formula & space group & method & result \\
\hline
LiPdBe & P4mm, #99 & r²SCAN & rigidity modulus 26 GPa; tensile modulus 66 GPa \\
Pt₄Zn₂Si & P4/mmm, #123 & r²SCAN & net spin moment 0.00 μ_B/atom \\